DFT results

Calculations on TiCoPtAl [Pmmm] with PBE yield a unit cell volume (Z = 1) of 56.50 Å³ and a volume per atom of 14.13 Å³. With r2SCAN+rVV10, we obtain for SnCl<sub>4</sub>·3H<sub>2</sub>O [P2<sub>1</sub>/c] a unit cell volume (Z = 4) of 803.6 Å³ and a volume per atom of 14.35 Å³. Calculations on Ag<sub>6</sub>GaSb [Pmm2] with r2SCAN yield a unit cell volume (8 atoms) of 145.8 Å³. Calculations on cadmium pyroarsenate [C2/c] with r2SCAN yield a unit cell volume (44 atoms) of 604.9 Å³. With r2SCAN+rVV10, we obtain for Ba<sub>2</sub>UCu<sub>2</sub>As<sub>4</sub> [C2/m] a unit cell volume of 445.3 Å³ and a number of atoms in the cell of 18. With r2SCAN+rVV10, we obtain for Ca<sub>5</sub>GeBr<sub>12</sub> [C2/m] a unit cell volume of 1140 Å³ and a number of atoms in the cell of 36. With PBEsol, we obtain for SnGe<sub>4</sub>Si<sub>7</sub> [P3m1] a unit cell volume (12 atoms) of 264.0 Å³. Calculations on K2Te [Fm-3m] with r2SCAN+D3 yield a unit cell volume of 533.2 Å³, a number of formula units Z of 4 and a volume per atom of 44.43 Å³. With revPBE+D3, we obtain for AlVTe<sub>2</sub>O<sub>8</sub> [P2<sub>1</sub>/c] a unit cell volume of 617.3 Å³ and a number of atoms in the cell of 48. With PET-MAD-S 1.6 (machine-learned potential), we obtain for Ru6Al5Si [Cmmm] a unit cell volume (Z = 2) of 313.3 Å³ and a volume per atom of 13.05 Å³. With r2SCAN, we obtain for CaHf<sub>2</sub>N<sub>3</sub> [Pnma] a unit cell volume of 294.5 Å³ and a number of atoms in the cell of 24. Calculations on TiSn2O4 [Pbam] with r2SCAN+rVV10 yield a unit cell volume of 422.2 Å³, a number of atoms in the cell of 28 and a volume per atom of 15.08 Å³. With rev-vdW-DF2, we obtain for ZrSnSe<sub>2</sub>Te<sub>2</sub> [P-3m1] a unit cell volume (6 atoms) of 173.2 Å³. Calculations on BiMoO<sub>4</sub> [Pnna] with r2SCAN+rVV10 yield a unit cell volume of 319.4 Å³ and a number of formula units Z of 4. With rMS-RPBEl, we obtain for V<sub>2</sub>B [I4/mcm] a unit cell volume of 126.5 Å³, a number of formula units Z of 4 and a volume per atom of 10.54 Å³. With PET-OMAD-S (machine-learned potential), we obtain for SnZnTe2 [I4/mcm] a unit cell volume of 410.4 Å³, a number of formula units Z of 4 and a volume per atom of 25.65 Å³. Calculations on SrCoHgGa<sub>2</sub> [P4/mmm] with TM yield a unit cell volume of 104.7 Å³ and a number of formula units Z of 1. With r2SCAN, we obtain for Ca2Pd4Ga3Al [P-4m2] a unit cell volume of 186.2 Å³, a number of atoms in the cell of 10 and a volume per atom of 18.62 Å³. Calculations on magnesium ferrite [R3m] with r2SCAN yield a unit cell volume (hexagonal axes, Z = 12) of 884.5 Å³. With r2SCAN, we obtain for YScSeS [R3m] a unit cell volume (hexagonal axes, 12 atoms) of 250.1 Å³ and a volume per atom of 20.84 Å³. Calculations on Cu<sub>2</sub>TlBSe<sub>4</sub> [I-4] with SG4 yield a unit cell volume of 328.6 Å³ and a number of atoms in the cell of 16. With PBEsol, we obtain for Ca3Pt2Ge3 [Cmcm] a unit cell volume (32 atoms) of 658.6 Å³. Calculations on SnGe [P6<sub>3</sub>mc] with r2SCAN yield a unit cell volume of 114.9 Å³, a number of formula units Z of 2 and a volume per atom of 28.72 Å³. Calculations on KBiTi<sub>2</sub>O<sub>6</sub> [P4mm] with r2SCAN+rVV10 yield a unit cell volume (10 atoms) of 123.8 Å³.